TlInCuCl2Br2 (#63) / PBEsol+DMFT / γel: 7.245 mJ/(mol K²)